Computed values

formula & symmetry & functional & remark & result \\
\hline
intermetallic Ba₃Pd₂Au₄ & C2/m & r2SCAN meta-GGA & - & color coordinate L* 68; a* 3; b* -2; CIELAB chroma 4 \\
Th2Mn2Co15 & R-3m & r2SCAN meta-GGA & - & bulk modulus B 156 GPa \\
Rb2PdRh2S4 & Fmmm & r2SCAN meta-GGA & - & formation energy relative to the convex hull 27 meV/atom; cohesive energy E_c 3.96 eV/atom; crystallographic density D_x 4.65 g/cm³ \\
BiPdSbO₆ & P312 & r2SCAN meta-GGA & - & NLO coefficient d_powder 17.5 pm/V; d_max for E(2ω) ∥ E(ω) 25.4 pm/V; Miller's delta 0.086 pm/V \\
rubidium cerium actinium sulfide Rb₄CeAc₃S₈ & R-3m & r2SCAN+rVV10 shifted to the HSE06 gap & - & refractive index perpendicular to the c axis at 589 nm 2.00; index of refraction along c at a wavelength of 589 nm 1.92 \\
Pm-3m rubidium auride oxide (110)/Pbca zinc monoarsenide (010) stack & - & r2SCAN+rVV10 & - & interfacial work of separation 0.37 J m-2; shortest film–substrate distance 3.45 angstrom \\
tetragonal CsPbBr₃ & - & r2SCAN+rVV10 shifted to the HSE06 gap & - & computed blueshift of the absorption onset from the bandgap 0.13 eV; absorption threshold for vertical transitions at α = 10 μm⁻¹ 3.32 eV; direct absorption coefficient at 589 nm 0.00 per μm; photovoltaic efficiency limit of a 0.5 μm film from direct optical transitions 12.0 % \\
intermetallic PdCu₂Au₂Zn₂ & C2/m & r2SCAN meta-GGA & - & partial DOS of Pd 4d states at E_F per eV and Pd atom 0.18; partial DOS of Cu 3d states at E_F per eV and Cu atom 0.095; partial DOS of Au 5d states at E_F per eV and Au atom 0.079; partial DOS of Zn 3d states at E_F per eV and Zn atom 0.007 \\
intermetallic Co₂Ni₃Ir & Cmmm & r2SCAN + spin-orbit coupling & - & total spin magnetisation (μ₀M_spin) 1.21 T \\
amorphous Ge25Ga19Se46Te10 & - & r2SCAN+rVV10 & a learned potential made the glass & mass density ρ_m 4.87 g/cm³ \\
MgNiF5 & P21/c & r2SCAN+U & - & n(Ni 3d) per atom summed over filled states 7.8; barycentre of the filled part of the Ni 3d band referenced to the valence band edge E_v -2.85 eV; n(F 2p) per atom summed over filled states 5.7; barycentre of the filled part of the F 2p band referenced to the valence band edge E_v -2.36 eV \\
C14 Laves phase HoRe₂ & - & r2SCAN meta-GGA & - & shortest Re–Re distance 2.62 angstrom; NN Ho–Re separation 3.13 angstrom \\